Calculated properties

At the r²SCAN level, Sr3Sn2Si2 (space group Immm) shows a bare Drude plasma energy of 3.27 eV, a lowest of the three principal unscreened plasma energies of 2.35 eV, a lowest plasmon frequency of 12.10 eV, an α_s (opaque sample) of 57 %, a luminous transmittance of a 10 nm thick film of 44 % and a hyperbolic window width of 0.00 eV.
According to r²SCAN, U4Tc7Si6 (space group Im-3m) has a bare Drude plasma energy of 2.32 eV, a lowest plasmon frequency of 18.65 eV, an α_s (opaque sample) of 41 %, a luminous transmittance of a 10 nm thick film of 13 % and an avg. Im ε_inter for λ from 800 to 2500 nm of 40.
According to r²SCAN, Au₄ZnIn (space group P2₁/m) has a bare Drude plasma energy of 6.85 eV, a lowest of the three principal unscreened plasma energies of 6.60 eV, a plasmonic figure of merit −ε′/ε″ at 633 nm of 1.3, an α_s (opaque sample) of 22 %, a luminous transmittance of a 10 nm thick film of 29 % and a hyperbolic window width of 0.00 eV.
At the r2SCAN+rVV10 level, Ba₂Pd₂Bi (space group Immm) shows a bare Drude plasma energy of 3.26 eV, a lowest of the three principal unscreened plasma energies of 1.51 eV, a lowest plasmon frequency of 9.31 eV, an α_s (opaque sample) of 55 %, a luminous transmittance of a 10 nm thick film of 37 % and a hyperbolic window width of 0.68 eV.
At the r²SCAN level, NbPt₆Cu₅ (space group Cmmm) shows a bare Drude plasma energy of 4.71 eV, a lowest of the three principal unscreened plasma energies of 4.51 eV, a plasmonic figure of merit −ε′/ε″ at 633 nm of 0.06, an α_s (opaque sample) of 35 %, a luminous transmittance of a 10 nm thick film of 15 % and a hyperbolic window width of 0.00 eV.
According to r²SCAN, Sr₂MgIn₃ (space group Cm) has a bare Drude plasma energy of 3.08 eV, a lowest of the three principal unscreened plasma energies of 2.38 eV, a lowest plasmon frequency of 10.83 eV, a plasmonic figure of merit −ε′/ε″ at 633 nm of 0.17, an α_s (opaque sample) of 43 % and a luminous transmittance of a 10 nm thick film of 20 %.
According to r²SCAN, La₂PtAg (space group P2₁/m) has a bare Drude plasma energy of 3.79 eV, a lowest of the three principal unscreened plasma energies of 3.01 eV, a lowest plasmon frequency of 11.57 eV, a plasmonic figure of merit −ε′/ε″ at 633 nm of 0.38, an α_s (opaque sample) of 42 % and a luminous transmittance of a 10 nm thick film of 43 %.
At the r²SCAN level, Ti₂Al (space group P6₃/mmc) shows a bare Drude plasma energy of 3.20 eV, a lowest of the three principal unscreened plasma energies of 2.86 eV, a lowest plasmon frequency of 16.55 eV, an α_s (opaque sample) of 46 %, a luminous transmittance of a 10 nm thick film of 21 % and a hyperbolic window width of 0.00 eV.
According to r2SCAN+rVV10, La2NiSe (space group Cmcm) has a bare Drude plasma energy of 2.56 eV, a lowest of the three principal unscreened plasma energies of 1.34 eV, a lowest plasmon frequency of 11.65 eV, a plasmonic figure of merit −ε′/ε″ at 633 nm of 0.07, an α_s (opaque sample) of 46 % and a luminous transmittance of a 10 nm thick film of 41 %.
According to r²SCAN, Y₂CuIn (space group P4/mmm) has a bare Drude plasma energy of 3.99 eV, a lowest of the three principal unscreened plasma energies of 3.79 eV, a lowest plasmon frequency of 12.37 eV, an α_s (opaque sample) of 47 %, a luminous transmittance of a 10 nm thick film of 27 % and a hyperbolic window width of 0.00 eV.
According to r²SCAN, Pd₃Au₂Zn (space group Cmmm) has a bare Drude plasma energy of 5.59 eV, a lowest of the three principal unscreened plasma energies of 5.37 eV, a plasmonic figure of merit −ε′/ε″ at 633 nm of 0.51, an α_s (opaque sample) of 36 %, a luminous transmittance of a 10 nm thick film of 28 % and a hyperbolic window width of 0.00 eV.
At the r²SCAN level, CuAu₃GaAl (space group P2₁/m) shows a bare Drude plasma energy of 5.98 eV, a lowest of the three principal unscreened plasma energies of 5.49 eV, a lowest plasmon frequency of 11.76 eV, a plasmonic figure of merit −ε′/ε″ at 633 nm of 0.90, an α_s (opaque sample) of 26 % and a luminous transmittance of a 10 nm thick film of 21 %.
According to r²SCAN, Mg₂Ir₃Ge₂ (space group R3̄m) has a bare Drude plasma energy of 5.04 eV, a lowest of the three principal unscreened plasma energies of 2.21 eV, a lowest plasmon frequency of 20.02 eV, an α_s (opaque sample) of 44 %, a luminous transmittance of a 10 nm thick film of 25 % and a hyperbolic window width of 0.11 eV.
At the r²SCAN level, MgHf (space group P-3m1) shows a bare Drude plasma energy of 3.34 eV, a lowest of the three principal unscreened plasma energies of 2.17 eV, a lowest plasmon frequency of 14.88 eV, a plasmonic figure of merit −ε′/ε″ at 633 nm of 0.26, an α_s (opaque sample) of 36 % and a luminous transmittance of a 10 nm thick film of 21 %.
At the r²SCAN level, SrPtGa₂Si (space group Imm2) shows a bare Drude plasma energy of 5.03 eV, a lowest of the three principal unscreened plasma energies of 4.16 eV, a lowest plasmon frequency of 14.33 eV, an α_s (opaque sample) of 43 %, a luminous transmittance of a 10 nm thick film of 22 % and a hyperbolic window width of 0.00 eV.
According to r²SCAN, Mo3Rh3Pd2 (space group Immm) has a bare Drude plasma energy of 5.20 eV, a lowest of the three principal unscreened plasma energies of 3.86 eV, a lowest plasmon frequency of 9.86 eV, a plasmonic figure of merit −ε′/ε″ at 633 nm of 0.16, an α_s (opaque sample) of 29 % and a luminous transmittance of a 10 nm thick film of 8 %.